DFT results

r2SCAN+D4 gives Li3NiCoMnO6 (C2) a Ni spin magnetic moment m_s of 1.60 μ_B and a Mn spin magnetic moment m_s of 2.54 μ_B.